Calculated properties

MoRh (space group P4/mmm) by DFT-HSE06 => DOS near E_F (about ±0.4 eV) 0.429 states/eV per atom
ScCu4P2 (space group P42/mnm), neutral Cu-on-Sc antisite, 28-atom cell by HISS => DOS near E_F (about ±0.4 eV) 0.170 states/eV per atom
Ta3Nb8 (space group C2/m), neutral Nb vacancy (next to 4 Nb and 4 Ta), 33-atom cell by DFT-r2SCAN => DOS near E_F (about ±0.4 eV) 1.293 states/eV per atom
BaCu2 (space group Cmmm) by DFT-r2SCAN => DOS near E_F (about ±0.4 eV) 0.435 states/eV per atom, max. Γ phonon freq. (computed cell) 155.5 cm-1
Nb2TiMoSe8 (space group Pmm2) by r²SCAN+D3(BJ) => DOS near E_F (about ±0.4 eV) 0.612 states/eV per atom
CdB2C2 (space group Pnnm) by DFT-PBEsol => DOS near E_F (about ±0.4 eV) 0.106 states/eV per atom, max. Γ phonon freq. (computed cell) 1114 cm-1
Sc3Se (space group P1), neutral C in an interstitial position, cell size N_atoms = 32 by DFT (LDA) => DOS near E_F (about ±0.4 eV) 1.129 states/eV per atom
MgIr2N6 (space group Cmmm) by DFT-r2SCAN => DOS near E_F (about ±0.4 eV) 0.507 states/eV per atom
Ba2LaLuPd4P4 (space group C2/m) by r²SCAN-L => DOS near E_F (about ±0.4 eV) 0.293 states/eV per atom
HfTaW2O8 (space group C2/m) by DFT-r2SCAN (remark: doubtful: the cells may be in different spin or electronic states, so their differences needn't come from the stated change) => DOS near E_F (about ±0.4 eV) 0.545 states/eV per atom
PdBiS (space group P213) by rMS-RPBEl => DOS near E_F (about ±0.4 eV) 0.409 states/eV per atom
ZrIrGa5 (space group P4/mmm) by r²SCAN+SOC => DOS near E_F (about ±0.4 eV) 0.342 states/eV per atom
MnPt2 (space group Pnma) by DFT-PBEsol => DOS near E_F (about ±0.4 eV) 0.705 states/eV per atom, maximum site-projected spin moment 3.517 μB
Ba2Ga3Si (space group P6/mmm), (11-20) in-plane biaxial strain of -1% by optB86b-vdW => DOS near E_F (about ±0.4 eV) 0.505 states/eV per atom
Zr2CoNiGe2 (space group Pmc21), superlattice with 1/1 periodicity by MS-B86bl => DOS near E_F (about ±0.4 eV) 0.638 states/eV per atom
Cr2BiTe6 (space group P-31m), spins alternating (0001) planes by HLE17 => DOS near E_F (about ±0.4 eV) 0.421 states/eV per atom, maximum site-projected spin moment 3.681 μB